With r²SCAN, we obtain for K₂LiTa₆O₂₄P₃ (space group P1, triclinic) a mean Bader charge on potassium atoms of 0.93 e, a mean Bader charge on lithium atoms of 0.92 e, a mean Bader charge on tantalum atoms of 3.09 e, a mean Bader charge on phosphorus atoms of 3.90 e and a mean Bader charge on oxygen atoms of -1.38 e.
With r2SCAN+rVV10, we obtain for ThCe₂Ba₃As₆ (space group C2/m, monoclinic) a mean Bader charge on barium atoms of 1.32 e, a mean Bader charge on cerium atoms of 1.68 e, a mean Bader charge on thorium atoms of 2.00 e and a mean Bader charge on arsenic atoms of -1.55 e.
Calculations on Pd₇V₃ (space group C2/m, monoclinic) with r²SCAN yield a mean Bader charge on vanadium atoms of 1.18 e and a mean Bader charge on palladium atoms of -0.51 e.
Calculations on Ti2GaSi (space group P21/m) with r²SCAN yield a mean Bader charge on titanium atoms of 1.26 e, a mean Bader charge on gallium atoms of -1.05 e and a mean Bader charge on silicon atoms of -1.48 e.